Computed values

GGA-PBE predicts that Ir2NbHfO8 [C2/m] has a unit-cell volume of 280.9 Å³ and a number of formula units Z of 2.

GGA-PBE predicts that HfSi2N4 [I-42d] has a unit cell volume of 298.4 Å³ and a number of atoms in the cell of 28.

r²SCAN predicts that V4Mo [P-1] has a conventional cell volume of 68.49 Å³ and a number of formula units Z of 1.

HSE predicts that InGa3P2Sb2 [P3m1] has a unit cell volume of 207.3 Å³ and a number of formula units Z of 1.

r²SCAN gives ordered K0.5Li0.5Br [P4/mmm] a unit cell volume of 119.7 Å³, a number of atoms in the cell of 4 and a volume per atom of 29.93 Å³.

r²SCAN predicts that CuSb2 [Pa-3] has a cell volume V (Z = 4) of 267.8 Å³.

r²SCAN predicts that Mn4Nb3Ta [P4/mmm] has a unit cell volume of 113.4 Å³, a number of formula units Z of 1 and a volume per atom of 14.18 Å³.

r²SCAN predicts that AlZnKS3 [Cc] has a volume of the unit cell (Z = 4) of 571.7 Å³.

GGA-PBEsol predicts that CuAuZnPbSe4 [I-4] has a volume of the unit cell (Z = 2) of 396.3 Å³ and a volume per atom of 24.77 Å³.

MACE-MPA-0 (machine-learned potential) gives β-quartz GeO2 [P6222] a unit cell volume (9 atoms) of 150.9 Å³ and a volume per atom of 16.76 Å³.

DFT-LDA predicts that Pb2Sc2La2C [I4/mmm] has a unit cell volume (Z = 2) of 342.2 Å³.

PET-OMat-S (machine-learned potential) predicts that Ti2NbZrSi4 [Pmmm] has a unit cell volume (8 atoms) of 127.5 Å³.

r²SCAN gives RbCu3Te3 [P63/m] a conventional cell volume of 365.3 Å³ and a number of atoms in the cell of 14.

HISS predicts that Bi2CaLi2Na2 [R-3m] has a cell volume (hexagonal axes) of 559.0 Å³ and a number of formula units Z of 3.

r2SCAN+rVV10 predicts that LaTlLiTe4 [P4/nmm] has a conventional cell volume (14 atoms) of 429.9 Å³.

r²SCAN gives In2CuGeO6 [Pnma] a cell volume V (Z = 4) of 518.8 Å³.

GGA-PBEsol gives Au2SrEuAs2 [P-3m1] a cell volume V of 139.8 Å³ and a number of atoms in the cell of 6.

PET-MAD-S 1.6 (machine-learned potential) predicts that W2HfN3 [P-3m1] has a unit cell volume (Z = 2) of 128.0 Å³ and a volume per atom of 10.67 Å³.

r²SCAN predicts that Ba2Sc12Pd10CuSb12S2 [Pmm2] has a conventional cell volume (Z = 1) of 880.2 Å³.

r2SCAN+rVV10 predicts that Zn2SnSbAsTe [P3m1] has a conventional cell volume (Z = 1) of 169.1 Å³ and a volume per atom of 28.18 Å³.

rVV10 gives Tl4H4TeSe3 [P1] a cell volume V (12 atoms) of 326.2 Å³.

RPBE gives CuNiGe2 [Pnnm] a conventional cell volume of 123.1 Å³ and a number of atoms in the cell of 8.

r²SCAN predicts that Li6Zn5O8 [P1] has a unit cell volume of 194.9 Å³ and a number of formula units Z of 1.

GGA-PBEsol gives NiCd [R-3m] a volume of the unit cell (hexagonal axes, 18 atoms) of 267.9 Å³.

GGA-PBEsol gives B2 TiPd [Pm-3m] a volume of the conventional unit cell (Z = 1) of 30.73 Å³.

r²SCAN predicts that Co2FeAl [Fm-3m] has a cell volume of 181.2 Å³ and a number of atoms in the cell of 16.

GGA-PBE predicts that inverse spinel Fe2NiO4 [Imma] has a volume of the unit cell (Z = 4) of 289.8 Å³.

HISS predicts that Mn2Ba3O8 [R-3m] has a unit cell volume (hexagonal axes) of 599.5 Å³ and a number of atoms in the cell of 39.

r2SCAN+rVV10 gives IrRuO5 [Pmn21] a volume of the conventional unit cell (42 atoms) of 472.9 Å³.

rSCAN gives BaCd [Pm-3m] a unit cell volume (Z = 1) of 76.65 Å³.

GGA-PBEsol predicts that Al3Cu4Ti [I4/mmm] has a unit-cell volume (Z = 2) of 210.3 Å³.

r2SCAN+D3(BJ)-ATM gives InGa2Y3N6 [C2/m] a volume of the conventional unit cell (Z = 2) of 306.4 Å³.